Simulation summary

compound; space group; functional; result
Nb6MoSn; Pm-3; DFT-PBEsol; "unit cell volume 141.3 Å³; number of formula units Z 1; volume per atom 17.66 Å³"
Cs2Hg6S7; P42nm; DFT-r2SCAN; "unit cell volume 842.1 Å³; number of atoms in the cell 30"
Sn2N2Se; P63/mmc; SCAN; unit cell volume (Z = 2) 158.1 Å³
B2 MgAg; Pm-3m; PET-MAD-S 1.6 (machine-learned potential); unit cell volume (Z = 1) 35.94 Å³
SnGeS3Se; P1; r2SCAN+D3(BJ); "unit cell volume 157.9 Å³; number of formula units Z 1"
Hf5Pt3; P-4m2; DFT-r2SCAN; unit cell volume (8 atoms) 148.6 Å³
ZrAgB; P-3m1; DFT-r2SCAN; "unit cell volume 90.84 Å³; number of atoms in the cell 6"
GeSi5; C2/m; PET-OMAD-S (machine-learned potential); "unit cell volume 489.9 Å³; number of atoms in the cell 24"